With r²SCAN+rVV10, we obtain for MnHg3Se4 (P-42m, #111) a maximum local spin moment of 4.398 Bohr magnetons.
Calculations on C7H5Br2NO2 (P-1, #2) (external pressure of 3 GPa) with HSE06+D3(BJ) yield a theoretical bandgap energy of 3.55 eV.